First-principles data

LaScSe2 (P4/mmm, tetragonal) by DFT-LDA → volume of the unit cell 94.32 Å³, number of atoms in the cell 4, volume per atom 23.58 Å³
Nb2TiTaO8 (Cm, monoclinic) by DFT (r2SCAN) → volume of the unit cell 313.7 Å³, number of atoms in the cell 24, volume per atom 13.07 Å³